YMo2Si2C in P4/mmm, tetragonal by DFT-r2SCAN => distance to the convex hull 72 meV/atom, crystal binding energy relative to isolated atoms 5.86 eV per atom, D(EF) 0.46 per eV per atom, band-structure Sommerfeld coefficient γ_band 6.48 mJ/(mol K²), calculated density 6.21 g/cm³